First-principles data

Compound; Space group; Method; Result
Sn17GeSe36; P-3m1, No. 164; r2SCAN+rVV10; "volume of the conventional unit cell 1413 Å³; number of formula units Z 1"
LaPtSb; Cmcm, No. 63; GGA-PBEsol; "volume of the conventional unit cell (Z = 4) 295.2 Å³; volume per atom 24.60 Å³"